DFT results

| crystal | symmetry | measured | theory | result |
|---|---|---|---|---|
| La3NiRh | C2/m | - | DFT (r2SCAN) | energy above the convex hull 50 meV atom⁻¹; atomization energy per atom 4.80 eV/atom; total DOS at the Fermi energy 0.86 per eV per atom; bare Sommerfeld coefficient 10.20 mJ/(mol K²); crystallographic density D$_x$ 6.72 g cm⁻³ |
| V$_3$CrSe$_6$ | P$\bar{1}$ | - | DFT (r2SCAN) | energy above the convex hull 53 meV atom⁻¹; atomization energy per atom 4.18 eV/atom; total DOS at the Fermi energy 0.24 per eV per atom; bare Sommerfeld coefficient 5.7 mJ/(mol K²); crystallographic density D$_x$ 5.51 g cm⁻³ |
| GaIn$_3$Y$_4$ | Pmm2 | - | DFT (r2SCAN) | energy above the convex hull 17 meV atom⁻¹; atomization energy per atom 3.95 eV/atom; total DOS at the Fermi energy 0.60 per eV per atom; bare Sommerfeld coefficient 11.36 mJ/(mol K²); crystallographic density D$_x$ 5.87 g cm⁻³ |
| Cu$_2$Zr$_2$GeSiAs$_2$ | P$\bar{4}$m2 | - | DFT (r2SCAN) | energy above the convex hull 24 meV atom⁻¹; atomization energy per atom 4.85 eV/atom; total DOS at the Fermi energy 0.15 per eV per atom; bare Sommerfeld coefficient 2.80 mJ/(mol K²); crystallographic density D$_x$ 7.09 g cm⁻³ |
| La2MnN3 | P1 | - | DFT (r2SCAN) | energy above the convex hull 9 meV atom⁻¹; atomization energy per atom 5.51 eV/atom; total DOS at the Fermi energy 0.12 per eV per atom; bare Sommerfeld coefficient 1.68 mJ/(mol K²); crystallographic density D$_x$ 6.79 g cm⁻³ |
| Ga$_2$CoV | P4/mmm | - | DFT (r2SCAN) | energy above the convex hull 113 meV atom⁻¹; atomization energy per atom 3.96 eV/atom; total DOS at the Fermi energy 0.41 per eV per atom; bare Sommerfeld coefficient 3.92 mJ/(mol K²); crystallographic density D$_x$ 8.11 g cm⁻³ |
| Ag$_3$Ca$_3$Sb$_2$P | P$\bar{6}$2m | - | DFT (r2SCAN) | energy above the convex hull 33 meV atom⁻¹; atomization energy per atom 3.39 eV/atom; total DOS at the Fermi energy 0.004 per eV per atom; bare Sommerfeld coefficient 0.081 mJ/(mol K²); crystallographic density D$_x$ 5.67 g cm⁻³; E$_{form}$ (SOC) -0.797 eV/atom |
| InZr$_2$Hf | P4/mmm | - | DFT (r2SCAN) | energy above the convex hull 6 meV atom⁻¹; atomization energy per atom 5.29 eV/atom; total DOS at the Fermi energy 0.74 per eV per atom; bare Sommerfeld coefficient 6.96 mJ/(mol K²); crystallographic density D$_x$ 8.97 g cm⁻³; E$_{form}$ (SOC) -0.258 eV/atom |
| MnPdAu | Cm | - | DFT (r2SCAN) | energy above the convex hull 28 meV atom⁻¹; atomization energy per atom 3.97 eV/atom; total DOS at the Fermi energy 0.31 per eV per atom; bare Sommerfeld coefficient 2.16 mJ/(mol K²); crystallographic density D$_x$ 12.59 g cm⁻³; E$_{form}$ (SOC) -0.397 eV/atom |
| In$_4$Ir$_2$Zr$_5$ | Pbam | - | DFT (r2SCAN) | energy above the convex hull 0.0 meV atom⁻¹; atomization energy per atom 5.43 eV/atom; total DOS at the Fermi energy 0.25 per eV per atom; bare Sommerfeld coefficient 6.5 mJ/(mol K²); crystallographic density D$_x$ 9.46 g cm⁻³; E$_{form}$ (SOC) -0.677 eV/atom |
| Bi$_2$PdCs$_6$ | R$\bar{3}$m | - | r²SCAN+rVV10 | energy above the convex hull 74 meV atom⁻¹; atomization energy per atom 1.98 eV/atom; total DOS at the Fermi energy 0.09 per eV per atom; bare Sommerfeld coefficient 1.89 mJ/(mol K²); crystallographic density D$_x$ 5.27 g cm⁻³; E$_{form}$ (SOC) -0.397 eV/atom |
| GaLa$_5$Te$_4$ | I4/m | - | r²SCAN+rVV10 | energy above the convex hull 5 meV atom⁻¹; atomization energy per atom 5.05 eV/atom; total DOS at the Fermi energy 0.44 per eV per atom; bare Sommerfeld coefficient 10.3 mJ/(mol K²); crystallographic density D$_x$ 6.33 g cm⁻³; E$_{form}$ (SOC) -1.631 eV/atom |
| MoMn2Ir | Imm2 | - | DFT (r2SCAN) | energy above the convex hull 131 meV atom⁻¹; atomization energy per atom 4.98 eV/atom; total DOS at the Fermi energy 0.42 per eV per atom; bare Sommerfeld coefficient 3.92 mJ/(mol K²); crystallographic density D$_x$ 11.65 g cm⁻³; E$_{form}$ (SOC) -0.175 eV/atom |
| GaCd$_2$AgSe$_4$ | Pm | GaCd2AgSe4 (orthorhombic wurtzite superstructure): density 5.763 g/cm³ (calculated from lattice parameters) | r²SCAN+rVV10 | energy above the convex hull 80 meV atom⁻¹; atomization energy per atom 3.00 eV/atom; total DOS at the Fermi energy 0.06 per eV per atom; bare Sommerfeld coefficient 1.04 mJ/(mol K²); crystallographic density D$_x$ 5.57 g cm⁻³ |
| YScZr2As4 | P2/m | - | DFT (r2SCAN) | energy above the convex hull 32 meV atom⁻¹; atomization energy per atom 5.37 eV/atom; total DOS at the Fermi energy 0.44 per eV per atom; bare Sommerfeld coefficient 8.24 mJ/(mol K²); crystallographic density D$_x$ 6.00 g cm⁻³ |
| AlY$_2$CaN | P4/mmm | - | DFT (r2SCAN) | energy above the convex hull 35 meV atom⁻¹; atomization energy per atom 4.70 eV/atom; total DOS at the Fermi energy 0.11 per eV per atom; bare Sommerfeld coefficient 1.25 mJ/(mol K²); crystallographic density D$_x$ 3.89 g cm⁻³ |